At the HSE06 level, C on Ga's site in wurtzite GaN (P63mc) (remark: further charges may be stable) shows a donor level (+/0) below E_c of 0.03 eV. In experiments on GaN (P63mc), the defect level below the conduction band is 0.4 eV (for C, donor, tentatively C on Ga site).